Calculated properties

Formula	Space group	Theory	Remark	Result
lithium niobite	P63/mmc, hexagonal	DFT (r2SCAN)	-	shear modulus 111 GPa; Young's modulus 272 GPa
BaAg2TiSe3S	P1, triclinic	r2SCAN + SOC	The undoped crystal's own electrons and holes change the coefficient by 10 μV/K or more up to 10¹⁸ per cm³ at 900 K, and the second set's often at heavier doping and lower temperature too. Those values hang on the gap, and on giving electrons and holes the same relaxation time. r2SCAN usually makes a gap too narrow. HSE06 gives these bands a gap of 1.33 eV	undoped conductivity over relaxation time (best conducting, 600 K) 0.0072 ×10¹⁸ per Ω m s; undoped conductivity over relaxation time (best conducting, 900 K) 0.13 ×10¹⁸ per Ω m s; undoped conductivity over relaxation time (second, 600 K) 0.0044 ×10¹⁸ per Ω m s; undoped conductivity over relaxation time (second, 900 K) 0.088 ×10¹⁸ per Ω m s; undoped conductivity over relaxation time (third, 600 K) 0.0034 ×10¹⁸ per Ω m s; undoped conductivity over relaxation time (third, 900 K) 0.071 ×10¹⁸ per Ω m s